DFT results

We ran DFT-r2SCAN on SmCuSb2 (P4/nmm) and found that its lightness in the CIE L*a*b* color space is 75, its a* is 2, its CIE b* is 1 and its C*_ab is 2.

We ran DFT-r2SCAN on Sr₂Pd₄InAs₃ (P-4m2) and found that its lightness in the CIE L*a*b* color space is 79, its a* is -6, its CIE b* is 32 and its C*_ab is 33.

When La7C2Bi3 (Cmmm) is calculated with r2SCAN+rVV10, the lightness in the CIE L*a*b* color space is 70, the a* is 0.00, the CIE b* is -4 and the C*_ab is 4.

When TaNbAu (P2₁/m) is calculated with DFT-r2SCAN, the lightness in the CIE L*a*b* color space is 80, the a* is 1, the CIE b* is 3 and the C*_ab is 3.

We ran DFT-r2SCAN on Ca₃Pb (Pm-3m) and found that its lightness in the CIE L*a*b* color space is 80, its a* is -4, its CIE b* is 2 and its C*_ab is 4.

When Zr₂IrPt₃Si₄ (P-4m2) is calculated with DFT-r2SCAN, the lightness in the CIE L*a*b* color space is 77, the a* is 0.00, the CIE b* is -1 and the C*_ab is 1.

We ran DFT-r2SCAN on Ag5Zn4Ga2 (C2/m) and found that its lightness in the CIE L*a*b* color space is 90, its a* is 0.00, its CIE b* is 3 and its C*_ab is 3.

When PtCu₂ (C2/m) is calculated with DFT-r2SCAN, the lightness in the CIE L*a*b* color space is 83, the a* is 0.00, the CIE b* is 5 and the C*_ab is 5.